CaRuNiO$_{6}$ [P312] was studied in DFT (PBEsol), where its magnetic moment equals 0.22 μB per atom.